{"compound": "MgCo2Al", "space_group": "P4/mmm", "method": "DFT-r2SCAN", "unscreened plasma energy of free electrons [eV]": 3.70, "least unscreened plasma energy over polarisations [eV]": 3.43, "lowest plasmon [eV]": 16.49, "plasmonic quality −ε1/ε2 at 633 nm": 0.09, "sunlight absorbed by an opaque piece [%]": 44, "daylight through a 10 nm film [%]": 23}
{"compound": "Zr4C3N", "space_group": "R-3m", "method": "DFT-r2SCAN", "unscreened plasma energy of free electrons [eV]": 4.37, "least unscreened plasma energy over polarisations [eV]": 3.22, "lowest plasmon [eV]": 15.97, "interband onset [eV]": 0.32, "sunlight absorbed by an opaque piece [%]": 56, "daylight through a 10 nm film [%]": 39}
{"compound": "BaCaPt2Ga4", "space_group": "Amm2", "method": "DFT-r2SCAN", "unscreened plasma energy of free electrons [eV]": 3.92, "least unscreened plasma energy over polarisations [eV]": 3.56, "lowest plasmon [eV]": 12.41, "plasmonic quality −ε1/ε2 at 633 nm": 0.37, "sunlight absorbed by an opaque piece [%]": 42, "daylight through a 10 nm film [%]": 33}
{"compound": "Sc6AsP2Te3", "space_group": "C2/m", "method": "DFT-r2SCAN", "unscreened plasma energy of free electrons [eV]": 3.62, "least unscreened plasma energy over polarisations [eV]": 2.23, "lowest plasmon [eV]": 17.16, "sunlight absorbed by an opaque piece [%]": 61, "daylight through a 10 nm film [%]": 44, "width of hyperbolic range [eV]": 0.40}
{"compound": "HfTaMnFe", "space_group": "F-43m", "method": "DFT-r2SCAN", "unscreened plasma energy of free electrons [eV]": 3.02, "lowest plasmon [eV]": 20.67, "sunlight absorbed by an opaque piece [%]": 46, "daylight through a 10 nm film [%]": 14, "mean interband ε2 from 800 to 2500 nm": 23}
{"compound": "Y2Pt4Al3Ge", "space_group": "P-4m2", "method": "DFT-r2SCAN", "unscreened plasma energy of free electrons [eV]": 3.86, "least unscreened plasma energy over polarisations [eV]": 2.16, "lowest plasmon [eV]": 16.35, "plasmonic quality −ε1/ε2 at 633 nm": 0.45, "sunlight absorbed by an opaque piece [%]": 39, "daylight through a 10 nm film [%]": 32}
{"compound": "Mg4NiGa3", "space_group": "Pmm2", "method": "DFT-r2SCAN", "unscreened plasma energy of free electrons [eV]": 5.60, "least unscreened plasma energy over polarisations [eV]": 3.32, "lowest plasmon [eV]": 13.25, "plasmonic quality −ε1/ε2 at 633 nm": 0.35, "sunlight absorbed by an opaque piece [%]": 30, "daylight through a 10 nm film [%]": 16}
{"compound": "CeTiGe", "space_group": "I4/mmm", "method": "DFT-r2SCAN", "unscreened plasma energy of free electrons [eV]": 1.68, "least unscreened plasma energy over polarisations [eV]": 1.07, "lowest plasmon [eV]": 14.56, "sunlight absorbed by an opaque piece [%]": 52, "daylight through a 10 nm film [%]": 29, "width of hyperbolic range [eV]": 0.00}
{"compound": "Li4CdAl3", "space_group": "P-4m2", "method": "DFT-r2SCAN", "unscreened plasma energy of free electrons [eV]": 5.18, "least unscreened plasma energy over polarisations [eV]": 4.96, "lowest plasmon [eV]": 1.37, "width of clear window above plasmon [eV]": 0.00, "sunlight absorbed by an opaque piece [%]": 43, "daylight through a 10 nm film [%]": 16}
{"compound": "BaMgAgZn2", "space_group": "Imm2", "method": "DFT-r2SCAN", "unscreened plasma energy of free electrons [eV]": 4.97, "least unscreened plasma energy over polarisations [eV]": 4.44, "lowest plasmon [eV]": 9.24, "plasmonic quality −ε1/ε2 at 633 nm": 1.4, "sunlight absorbed by an opaque piece [%]": 28, "daylight through a 10 nm film [%]": 40}
{"compound": "LaNiAgGa2", "space_group": "P4/nmm", "method": "DFT-r2SCAN", "unscreened plasma energy of free electrons [eV]": 4.38, "least unscreened plasma energy over polarisations [eV]": 2.92, "lowest plasmon [eV]": 12.55, "plasmonic quality −ε1/ε2 at 633 nm": 0.55, "sunlight absorbed by an opaque piece [%]": 36, "daylight through a 10 nm film [%]": 36}
{"compound": "Sc6MnGa2", "space_group": "P-62m", "method": "DFT-r2SCAN", "unscreened plasma energy of free electrons [eV]": 2.69, "least unscreened plasma energy over polarisations [eV]": 1.18, "lowest plasmon [eV]": 13.85, "plasmonic quality −ε1/ε2 at 633 nm": 0.01, "sunlight absorbed by an opaque piece [%]": 48, "daylight through a 10 nm film [%]": 36}